Simulation summary

Calculations on Mo3NbTi4C4 [R3m] with r²SCAN yield a unit cell volume (hexagonal axes, Z = 3) of 464.3 Å³. Calculations on LaHAt2 [P63/mmc] with r²SCAN+rVV10 yield a unit cell volume of 252.4 Å³ and a number of formula units Z of 2. With r²SCAN, we obtain for InSc2Te [R3m] a unit cell volume (hexagonal axes) of 307.3 Å³ and a number of formula units Z of 3. Calculations on Hg3SeTe2 [P3m1] with PET-OMAD-S+D3(BJ) (machine-learned potential) yield a unit cell volume of 377.8 Å³ and a number of formula units Z of 2. With PET-OMat-S (machine-learned potential), we obtain for TaCrIrNi [Pmmm] a unit cell volume (4 atoms) of 55.00 Å³. With r²SCAN, we obtain for Zn4Mg2S5Se [P1] a unit cell volume of 252.9 Å³, a number of atoms in the cell of 12 and a volume per atom of 21.07 Å³. With MACE-MPA-0 (machine-learned potential), we obtain for InCuCd2Se4 [Cm] a unit cell volume (Z = 2) of 444.0 Å³. With PBEsol, we obtain for Ti5CN4 [R-3m] a unit cell volume (hexagonal axes, 30 atoms) of 282.3 Å³. Calculations on AuK2Cs2Cl3 [P4/mmm] with MACE-MPA-0 (machine-learned potential) yield a unit cell volume of 320.3 Å³ and a number of formula units Z of 1. Calculations on antiperovskite Ba3SnO [Pm-3m] with LDA yield a unit cell volume of 152.7 Å³, a number of formula units Z of 1 and a volume per atom of 30.53 Å³. Calculations on NiCo3Mo4Ge4 [Pm] with PET-OMat-S (machine-learned potential) yield a unit cell volume (Z = 1) of 162.1 Å³. Calculations on PbS2 [Pbcn] with LDA yield a unit cell volume (12 atoms) of 304.3 Å³. Calculations on Al2K3F9 [R3m] with r²SCAN yield a unit cell volume (hexagonal axes) of 596.8 Å³ and a number of atoms in the cell of 42. Calculations on Al7As2Sb5 [R3m] with HISS+SOC yield a unit cell volume (hexagonal axes, Z = 3) of 1140 Å³. Calculations on Co2VTa2Si3 [Cmc2_1] with PBE yield a unit cell volume of 429.4 Å³ and a number of formula units Z of 4. Calculations on InO [I4/mmm] with BEEF-vdW yield a unit cell volume (Z = 4) of 154.0 Å³ and a volume per atom of 19.25 Å³. With r²SCAN, we obtain for Ni3Hf [Pm-3m] a unit cell volume (Z = 1) of 50.44 Å³. Calculations on Ga7Ag12Mg2 [P-3] with r²SCAN yield a unit cell volume of 360.1 Å³ and a number of formula units Z of 1. With r²SCAN+U, we obtain for La2MnRhO6 [C2/m] a unit cell volume of 246.6 Å³ and a number of atoms in the cell of 20. Calculations on WS2 [P-3m1] with LDA yield a unit cell volume of 50.43 Å³ and a number of formula units Z of 1. Calculations on CuMnO2 [I4_122] with PBEsol yield a unit cell volume of 175.1 Å³ and a number of formula units Z of 4. With r²SCAN, we obtain for CoCaAsH [P4/nmm] a unit cell volume (Z = 2) of 118.8 Å³. Calculations on MoV2O8 [C2] with r²SCAN yield a unit cell volume (Z = 4) of 566.2 Å³. Calculations on KCu2VS4 [Ama2] with r²SCAN yield a unit cell volume of 708.8 Å³ and a number of atoms in the cell of 32. With PET-OMAD-S+D3(BJ) (machine-learned potential), we obtain for TiSeHI [Cm] a unit cell volume (8 atoms) of 134.5 Å³ and a volume per atom of 16.81 Å³. Calculations on Zr3NbSi2 [Cmcm] with PET-OMAD-S (machine-learned potential) yield a unit cell volume (24 atoms) of 432.7 Å³ and a volume per atom of 18.03 Å³. Calculations on MgGeBr4 [P2/m] with r²SCAN+rVV10 yield a unit cell volume of 167.5 Å³, a number of formula units Z of 1 and a volume per atom of 27.92 Å³. With HSE06, we obtain for K2Na2O3 [P-6m2] a unit cell volume of 113.9 Å³ and a number of atoms in the cell of 7. Calculations on MnGaSi [Pnma] with r²SCAN+rVV10 yield a unit cell volume (Z = 4) of 143.6 Å³. With PET-OMat-S (machine-learned potential), we obtain for Sn2Zn2SrBa [P-3m1] a unit cell volume of 182.6 Å³ and a number of formula units Z of 1. With HSE06, we obtain for Al2SiTe [I-42d] a unit cell volume of 422.1 Å³ and a number of atoms in the cell of 16. Calculations on ZrRh8 [I4/mmm] with r²SCAN (remark: doubtful) yield a unit cell volume (18 atoms) of 260.6 Å³.